DFT results

Task: estimate the r2SCAN result for YMnRuGe<sub>2</sub> (space group I-4m2).
Answer: total magnetic moment 2.9 μB per formula unit

Q: What does revTPSS give for Pt2Be2Zn (space group P4/mbm)?
A: The total magnetic moment is 0.00 μB per formula unit.

Q: What does HSE06+D3 give for ThGeTe4 (space group Cmc21)?
A: The total magnetic moment is 0.00 μB per formula unit.

Task: estimate the r2SCAN result for LaPd2Al2 (space group P4/nmm).
Answer: total magnetic moment 0.00 μB per formula unit